Calculated properties

Cu2CdSnSe2S2 (space group C2) by r2SCAN -> average second-order on-site IFC of Cu atoms 56 N/m, average second-order on-site IFC of Cd atoms 87 N/m, average second-order on-site IFC of Sn atoms 187 N/m, average second-order on-site IFC of Se atoms 123 N/m, average second-order on-site IFC of S atoms 135 N/m
Mg2SiO4 (magnesium orthosilicate) (space group Cmc2_1) by r2SCAN -> average second-order on-site IFC of Mg atoms 193 N/m, average second-order on-site IFC of Si atoms 456 N/m, average second-order on-site IFC of O atoms 277 N/m
Ba2N2F (space group C2/c) by r2SCAN -> average second-order on-site IFC of Ba atoms 102 N/m, average second-order on-site IFC of N atoms 290 N/m, average second-order on-site IFC of F atoms 29 N/m
Na5ErMo4O16 (space group I4_1/a) by r2SCAN -> average second-order on-site IFC of Na atoms 52 N/m, average second-order on-site IFC of Er atoms 204 N/m, average second-order on-site IFC of Mo atoms 947 N/m, average second-order on-site IFC of O atoms 256 N/m
FeOF3 (space group P-1) by r2SCAN+U+rVV10 -> average second-order on-site IFC of Fe atoms 327 N/m, average second-order on-site IFC of O atoms 414 N/m, average second-order on-site IFC of F atoms 133 N/m
K3GaS3 (space group P2_1/c) by r2SCAN+rVV10 -> average second-order on-site IFC of K atoms 33 N/m, average second-order on-site IFC of Ga atoms 188 N/m, average second-order on-site IFC of S atoms 100 N/m